Computed values

* monoclinic MnZn4Te5 [Cm, no. 8]: r²SCAN+rVV10 shifted to the HSE06 gap theoretical onset above band gap 0.05 eV, onset of direct absorption at 10 per μm 3.14 eV, direct absorption at 589 nm 0.00 per μm, efficiency of an ideal solar cell 0.5 μm thick by direct absorption 11.7 %
* YbTcSi2O7 [C2]: r²SCAN shifted to the HSE06 gap theoretical onset above band gap 0.04 eV, onset of direct absorption at 10 per μm 1.06 eV
* triclinic KMo2P4O14 [P-1, no. 2]: r²SCAN+U shifted to the HSE06 gap theoretical onset above band gap 0.50 eV, onset of direct absorption at 10 per μm 3.62 eV, direct absorption at 589 nm 0.00 per μm, efficiency of an ideal solar cell 0.5 μm thick by direct absorption 10.5 %
* CuMg2AlSe4 [I-42m]: r²SCAN shifted to the HSE06 gap theoretical onset above band gap 0.13 eV, onset of direct absorption at 10 per μm 3.78 eV, direct absorption at 589 nm 0.00 per μm, efficiency of an ideal solar cell 0.5 μm thick by direct absorption 6.5 %
* LiYI4 [P2/m]: r²SCAN shifted to the HSE06 gap + spin-orbit coupling theoretical onset above band gap 1.03 eV, onset of direct absorption at 10 per μm 4.05 eV, direct absorption at 589 nm 0.00 per μm, efficiency of an ideal solar cell 0.5 μm thick by direct absorption 2.9 %
* Tl2ZnSiSe4 [I-42m]: r²SCAN+rVV10 shifted to the HSE06 gap theoretical onset above band gap 0.92 eV, onset of direct absorption at 10 per μm 2.44 eV, direct absorption at 589 nm 2.8 per μm, efficiency of an ideal solar cell 0.5 μm thick by direct absorption 11.8 %
* tetragonal ZnMgTe2 [P-4m2, no. 115]: r²SCAN+rVV10 shifted to the HSE06 gap theoretical onset above band gap 0.04 eV, onset of direct absorption at 10 per μm 3.47 eV, direct absorption at 589 nm 0.00 per μm, efficiency of an ideal solar cell 0.5 μm thick by direct absorption 10.4 %
* monoclinic SnK5As3 [P21/c, no. 14]: r²SCAN+rVV10 shifted to the HSE06 gap theoretical onset above band gap 0.12 eV, onset of direct absorption at 10 per μm 2.04 eV, direct absorption at 589 nm 14 per μm, efficiency of an ideal solar cell 0.5 μm thick by direct absorption 29.9 %
* monoclinic Th2TlK3S6 [C2/m, no. 12]: r²SCAN+rVV10 shifted to the HSE06 gap theoretical onset above band gap 0.84 eV, onset of direct absorption at 10 per μm 3.14 eV, direct absorption at 589 nm 0.00 per μm, efficiency of an ideal solar cell 0.5 μm thick by direct absorption 5.5 %
* BaHgBr6 [P2/m]: r²SCAN+rVV10 shifted to the HSE06 gap theoretical onset above band gap 0.27 eV, onset of direct absorption at 10 per μm 2.74 eV, direct absorption at 589 nm 0.00 per μm, efficiency of an ideal solar cell 0.5 μm thick by direct absorption 7.2 %
* monoclinic ZnGe2VO6 [P21/c, no. 14]: r²SCAN+U shifted to the HSE06 gap theoretical onset above band gap 0.09 eV, onset of direct absorption at 10 per μm 5.18 eV, direct absorption at 589 nm 1.3 per μm, efficiency of an ideal solar cell 0.5 μm thick by direct absorption 24.5 %
* monoclinic CuYSe2 [C2/m, no. 12]: r²SCAN shifted to the HSE06 gap theoretical onset above band gap 0.55 eV, onset of direct absorption at 10 per μm 2.63 eV, direct absorption at 589 nm 0.059 per μm, efficiency of an ideal solar cell 0.5 μm thick by direct absorption 12.7 %
* trigonal ScSiTe3 [P-31m, no. 162]: r²SCAN+rVV10 shifted to the HSE06 gap theoretical onset above band gap 0.56 eV, onset of direct absorption at 10 per μm 2.35 eV, direct absorption at 589 nm 6.4 per μm, efficiency of an ideal solar cell 0.5 μm thick by direct absorption 17.3 %